Calculated properties

cubic BaSi₂ by r2SCAN shifted to the HSE06 gap => linear absorption coefficient (direct transitions, 589 nm) 50 per μm, ideal solar cell efficiency for a 0.5 μm thick absorber with direct absorption only 7.6 %